1. Hf0.8Ba0.2O1.8/InP interface: r²SCAN with hybrid band edges (remark: a learned potential made the glass; this method failed its lab check) conduction band discontinuity (Hf0.8Ba0.2O1.8 minus InP) 2.68 eV, valence band discontinuity (barrier for holes from InP into Hf0.8Ba0.2O1.8) 2.147 eV
2. Sc4Fe7Ge6 in Im-3m: r2SCAN meta-GGA first-neighbor distance r(Fe–Ge) 2.46 Å, first-neighbor distance r(Sc–Fe) 2.81 Å
3. INZn2 in Pnma: r2SCAN meta-GGA C11 111 GPa, C12 39.0 GPa, C13 51.4 GPa, C22 121 GPa, C23 48.6 GPa, C33 72.3 GPa
4. Co5MgO28P8 in P-1: HSE06 hybrid DFT magnitude of the largest Co magnetic moment within atomic spheres 3.00 μB, magnitude of the largest O magnetic moment within atomic spheres 0.20 μB
5. AlGaLi2Te4 in I-4: r²SCAN+rVV10 bulk modulus B0 32 GPa
6. Zn4(P2S6)3 in C2/m: r²SCAN+rVV10 electron effective mass 2.40 m_0
7. Mg3Se4Zn in P-43m, fluorine substituting for selenium (FSe): r²SCAN+rVV10 with HSE06 band edges (remark: further charges may be stable) (−1/+1) transition level above the valence band 2.67 eV, (−1/+1) transition level below the conduction band 0.58 eV
8. Mg2V2O7 (magnesium pyrovanadate) in C2/c, at 600 K: r2SCAN meta-GGA κ_lat 2.0 W/m-K, lattice thermal conductivity without isotope scattering 2.0 W/m-K, phonon thermal conductivity for a grain size of 100 nm 1.8 W/m-K, phonon thermal diffusivity 0.72 mm²/s, isochoric heat capacity per unit volume 2.79 MJ/(m³ K), heat-capacity-weighted anharmonic phonon linewidth as a percentage of frequency 7.0